formula  space group  theory  remark  result
pyrochlore Mn2Sc2O7  -  r2SCAN  -  cell volume (Z = 8) 878.2 Å³; volume per atom 9.980 Å³
orthorhombic PrGa  Cmcm  r2SCAN  -  cell volume 216.0 Å³; number of atoms in the cell 8; volume per atom 27.00 Å³
CoCu  P-6m2  PBEsol  -  cell volume (Z = 1) 22.02 Å³
Hf2SnN MAX phase  -  MACE-MPA-0 (machine-learned potential)  -  cell volume (Z = 2) 134.2 Å³
orthorhombic CuHSe  Ama2  r2SCAN  -  cell volume 183.8 Å³; number of atoms in the cell 12
rhombohedral Li3CoO  R-3m  PET-OMat-S (machine-learned potential)  doubtful  cell volume (hexagonal axes) 183.5 Å³; number of atoms in the cell 15
tetragonal LaYFe2Si2  P4mm  r2SCAN  -  cell volume (Z = 1) 117.2 Å³
hexagonal Sc5Si3  P63/mcm  HSEsol  -  cell volume 305.6 Å³; number of formula units Z 2; volume per atom 19.10 Å³
orthorhombic Au2Pt  Immm  HSE06  -  cell volume (6 atoms) 100.0 Å³
PdNiGaAs  Pmn21  r²SCAN+rVV10  -  cell volume (8 atoms) 117.8 Å³
monoclinic TaMoS4  Pm  rev-vdW-DF2  -  cell volume 110.3 Å³; number of atoms in the cell 6; volume per atom 18.39 Å³
cubic RaHfO3  Pm-3m  r2SCAN  -  cell volume (5 atoms) 75.05 Å³; volume per atom 15.01 Å³
orthorhombic NaPt3Si2  Imma  r2SCAN  -  cell volume 397.7 Å³; number of formula units Z 4; volume per atom 16.57 Å³
Cu3N  Pm-3m  PBEsol  -  cell volume 53.60 Å³; number of atoms in the cell 4; volume per atom 13.40 Å³
tetragonal Cu2CdSiSe4  I-42m  PBEsol  -  cell volume 350.6 Å³; number of formula units Z 2; volume per atom 21.91 Å³
FeCoB  Ima2  PBEsol  -  cell volume 102.5 Å³; number of formula units Z 4
hexagonal Li8GeO6  P63cm  PBEsol  -  cell volume 278.9 Å³; number of atoms in the cell 30
monoclinic Sr2V4O9F2  C2/m  PBE+U  -  cell volume 423.0 Å³; number of atoms in the cell 34
tetragonal Cu2GaAlS4  I-4  r2SCAN  -  cell volume 295.2 Å³; number of formula units Z 2
Nb4GaC2  P63/mmc  PBEsol  -  cell volume (14 atoms) 196.1 Å³
tetragonal Al4NSb3  I-42m  MACE-MPA-0 (machine-learned potential)  -  cell volume (16 atoms) 374.2 Å³; volume per atom 23.39 Å³
cubic SiTi  Fm-3m  LDA  -  cell volume 124.3 Å³; number of atoms in the cell 8; volume per atom 15.54 Å³
tetragonal CaPt2SiGe  I4mm  r2SCAN  -  cell volume 181.6 Å³; number of atoms in the cell 10
orthorhombic ordered Sc0.875Al0.125N  Cmmm  PBEsol  -  cell volume 346.5 Å³; number of atoms in the cell 32